We ran r2SCAN on Pt (Fm-3m) and found that its cell volume (4 atoms) is 61.66 Å³.
We ran PBE on Mn₂STe (#8) and found that its cell volume is 429.6 Å³ and its number of formula units Z is 4.
When Sb₂GeO₅ (#36) is calculated with r2SCAN, the cell volume is 453.5 Å³ and the number of atoms in the cell is 32.
We ran r2SCAN+U on MgMoO₄ (magnesium molybdenum oxide) (#214) and found that its cell volume (Z = 24) is 2040 Å³.
We ran r2SCAN on Hf4Rh7Si6 (Im-3m) and found that its cell volume (Z = 2) is 511.0 Å³.
When cubic perovskite PbSnO₃ is calculated with PBE, the cell volume (Z = 1) is 70.25 Å³ and the volume per atom is 14.05 Å³.
We ran r2SCAN on SmCoSi₃ (samarium cobalt silicide) (#107) and found that its cell volume is 158.8 Å³ and its number of atoms in the cell is 10.
We ran SevenNet-0 (machine-learned potential) on Ba₂NiAgN (barium nickel silver nitride) (#123) and found that its cell volume is 126.4 Å³, its number of formula units Z is 1 and its volume per atom is 25.28 Å³.
We ran PET-OMAD-S (machine-learned potential) on W₄Si₇Ge (#44) and found that its cell volume is 325.6 Å³ and its number of formula units Z is 2.
We ran PBEsol on PdAu₅InSb (palladium gold indium antimonide) (#38) and found that its cell volume (Z = 2) is 287.0 Å³.
We ran TM on half-Heusler MgPtSb and found that its cell volume is 244.5 Å³ and its number of formula units Z is 4.
When Pt₂Te₂SeS (#6) is calculated with r2SCAN, the cell volume is 137.6 Å³ and the number of formula units Z is 1.
We ran WC on LiPd (P-6m2) and found that its cell volume (2 atoms) is 27.09 Å³ and its volume per atom is 13.54 Å³.
When VIr₄Co₃ intermetallic (#139) is calculated with PET-OMat-S (machine-learned potential), the cell volume (16 atoms) is 205.7 Å³.
When Nb₂WAu intermetallic (#65) is calculated with r2SCAN, the cell volume is 136.9 Å³, the number of formula units Z is 2 and the volume per atom is 17.11 Å³.
We ran r2SCAN+D3(BJ)-ATM on ordered InAs₀.₅P₀.₅ (#115) and found that its cell volume (4 atoms) is 107.1 Å³.